DFT results

Formula  Space group  Theory  Result
MgSrCu₂  P6₃/mmc, No. 194  PET-OMAD-S (machine-learned potential)  lowest optical phonon at the zone centre (negative if imaginary) 46.11 cm⁻¹; mean linear thermal expansion coefficient at 300 K 21.23 10⁻⁶/K; mean Grüneisen parameter at 300 K 1.292; heat capacity at constant pressure at 300 K 97.68 J/(mol K); entropy at 298.15 K 160.64 J/(mol K)
Cu3BSe4  I-42m  r²SCAN, harmonic  ratio of the lowest phonon gap's upper edge to its lower (1 if there is no gap) by r2SCAN 2.14; zero-point energy by r2SCAN 37.8 meV per atom; vibrational entropy at 298 K by r2SCAN 254.4 J/(mol K)
V₃GaC  Cmcm, No. 63  PBEsol+DMFT  electronic heat capacity coefficient γ 9.165 mJ/(mol K²)
Mg₃V₂Al₁₈  Fd3̄m, No. 227  r2SCAN  energy above hull 0.0 meV/atom; cohesive energy 3.60 eV/atom; states at Fermi level 0.40 per eV per atom; unenhanced Sommerfeld coefficient 21.6 mJ/(mol K²); density 2.89 g/cm³